{"compound": "D022 VNi3", "space_group": "I4/mmm", "method": "N12", "cell volume V [Å³]": 86.38, "number of formula units Z": 2}
{"compound": "rhombohedral GeSiO3", "space_group": "R-3, #148", "method": "DFT-HSE06", "cell volume V (hexagonal axes) [Å³]": 404.5, "number of atoms in the cell": 30}
{"compound": "V3Fe", "space_group": "Pm-3n", "method": "DFT-r2SCAN", "cell volume V [Å³]": 99.60, "number of formula units Z": 2}
{"compound": "orthorhombic ScRhZn", "space_group": "Pnma, #62", "method": "DFT-r2SCAN", "cell volume V (12 atoms) [Å³]": 198.7}